Simulation summary

Within MACE-MPA-0 (machine-learned potential), CdSe₃TeZn₃ (space group R3m) is found to have a unit-cell volume (hexagonal axes) of 641.7 Å³ and a number of formula units Z of 3.
Within r2SCAN+rVV10, beta2-F₆Na₂Th is found to have a unit-cell volume of 115.1 Å³ and a number of formula units Z of 1.
Br₇ClZn₂ (space group C2/c) was studied in r2SCAN+rVV10, where its unit-cell volume equals 2487 Å³ and its number of formula units Z equals 8.
Cd₆STe₆Zn (space group Cm) was studied in PBEsol, where its unit-cell volume (Z = 2) equals 888.7 Å³ and its volume per atom equals 31.74 Å³.